DFT results

Ba4Ge2Te5Se3 [P1] was studied in r2SCAN+rVV10, where its C11 equals 53.1 GPa, its C12 equals 17.7 GPa, its C13 equals 16.3 GPa, its C22 equals 45.8 GPa, its C23 equals 21.0 GPa and its C33 equals 50.8 GPa.
C22H10Br2F4 [P-1] was studied in r2SCAN+rVV10, where its C45 equals 1.1 GPa, its C46 equals 1.0 GPa and its C56 equals 0.3 GPa.
Within r2SCAN+rVV10, C5H6N2O5 [P-1] is found to have a C45 of -6.5 GPa, a C46 of 11.1 GPa and a C56 of -5.0 GPa.
Ba3In2Si2 [Immm] was studied in r²SCAN, where its C11 equals 85.4 GPa, its C12 equals 14.9 GPa, its C13 equals 18.9 GPa, its C22 equals 58.0 GPa, its C23 equals 22.1 GPa and its C33 equals 67.9 GPa.
Within r2SCAN+rVV10, MgCl2·2H2O [C2/m] is found to have a C46 of 6.3 GPa.
Within r²SCAN, Mg2RhIr [Fm-3m] is found to have a C11 of 209 GPa, a C12 of 110 GPa and a C44 of 91.6 GPa.
Within r²SCAN, MoAl3 [C2/m] is found to have a C46 of -14.5 GPa.
Ta2Sn [I4/mmm] was studied in r²SCAN, where its C11 equals 262 GPa, its C12 equals 144 GPa, its C13 equals 116 GPa, its C33 equals 326 GPa, its C44 equals 99.2 GPa and its C66 equals 115 GPa.